DFT results

With Stillinger-Weber (force field), we obtain for CdHg4ZnS6 in Cm a cell volume V of 579.5 Å³ and a number of atoms in the cell of 24.
Calculations on Mn2FeB4 in Pmmm with DFT (r2SCAN) yield a conventional cell volume (14 atoms) of 112.1 Å³.
Calculations on MgZnO2 in R-3m, rhombohedral with HSEsol yield a volume of the unit cell (hexagonal axes, 12 atoms) of 111.4 Å³.
Calculations on In5PAs3Sb in Imm2, orthorhombic with DFT-PBEsol yield a conventional cell volume (20 atoms) of 576.7 Å³ and a volume per atom of 28.83 Å³.
With MACE-MPA-0 (machine-learned potential), we obtain for A-type Lu2O3 in P-3m1, trigonal a volume of the unit cell (Z = 1) of 63.48 Å³.
Calculations on Ti3Ru5 in P4/mmm, tetragonal with DFT-PBEsol yield a volume of the conventional unit cell of 112.4 Å³ and a number of formula units Z of 1.
With DFT-PBEsol, we obtain for Ge5SiN8 in R-3m, rhombohedral a cell volume (hexagonal axes) of 405.9 Å³, a number of atoms in the cell of 42 and a volume per atom of 9.663 Å³.
Calculations on Sr7Co2O10 in Immm, orthorhombic with DFT (r2SCAN) yield a cell volume V of 576.1 Å³ and a number of formula units Z of 2.
With DFT (r2SCAN), we obtain for Ta2Pd5RuSi4 in I4/mmm, tetragonal a unit cell volume of 343.5 Å³, a number of atoms in the cell of 24 and a volume per atom of 14.31 Å³.
Calculations on 4H-Si in P6_3/mmc, hexagonal with DFT-PBE yield a unit cell volume of 163.4 Å³ and a number of atoms in the cell of 8.
With r2SCAN+rVV10, we obtain for SbAsTe3 in Pnma, orthorhombic a volume of the conventional unit cell (20 atoms) of 643.8 Å³.
With DFT-PBE, we obtain for ScFeGa in Amm2, orthorhombic a volume of the unit cell (24 atoms) of 377.8 Å³.
Calculations on Mg2SbP3 in Cmc2_1, orthorhombic with hybrid DFT (HSE06) yield a cell volume of 595.2 Å³, a number of formula units Z of 4 and a volume per atom of 24.80 Å³.
With DFT (r2SCAN), we obtain for La2Cu3Al in P63/mmc a cell volume (12 atoms) of 232.5 Å³ and a volume per atom of 19.38 Å³.
With PET-OMat-S (machine-learned potential), we obtain for Au5Cu in Cmmm, orthorhombic a unit-cell volume (12 atoms) of 204.0 Å³.
Calculations on WMoO6 in Fm-3m, cubic with DFT-PBEsol yield a unit cell volume of 436.8 Å³, a number of formula units Z of 4 and a volume per atom of 13.65 Å³.
With DFT (r2SCAN), we obtain for Al3Si9O3N13 in P63/m a volume of the unit cell of 595.8 Å³ and a number of atoms in the cell of 56.
With EAM (force field), we obtain for MoCo3 in Pmmn, orthorhombic (remark: doubtful: it relaxed to a cell whose proportions differ from the given one's by over 8%) a unit-cell volume of 96.99 Å³ and a number of atoms in the cell of 8.
Calculations on HfFe2P in I4/mmm, tetragonal with DFT (r2SCAN) yield a unit-cell volume of 100.4 Å³, a number of atoms in the cell of 8 and a volume per atom of 12.55 Å³.
With hybrid DFT (HSE06), we obtain for NaLi2NbO4 in P3_121, trigonal a conventional cell volume (24 atoms) of 302.9 Å³.
Calculations on Pt3Zn2O8 in C2/m, monoclinic with DFT-PBEsol yield a volume of the unit cell of 298.9 Å³ and a number of formula units Z of 2.
With DFT (r2SCAN), we obtain for TaZnGa2 in P4/mmm, tetragonal a volume of the unit cell (4 atoms) of 61.12 Å³ and a volume per atom of 15.28 Å³.
Calculations on NiAuSn2 in P-3m1, trigonal with DFT (r2SCAN) yield a volume of the conventional unit cell (4 atoms) of 78.12 Å³.
Calculations on BaAg2HgF6 in Cmmm with DFT (r2SCAN) yield a volume of the conventional unit cell (Z = 2) of 375.0 Å³ and a volume per atom of 18.75 Å³.